r²SCAN predicts that Li5Pt2H10 [P4/m] has a ΔE$_{f}$ of -0.33 eV per atom.